[HSE06] rubidium germanium bromide (RbGeBr3) (P212121, No. 19): calculated energy gap = 3.72 eV; vs experimental value: RbGeBr3 (perovskite): band gap 2.74 eV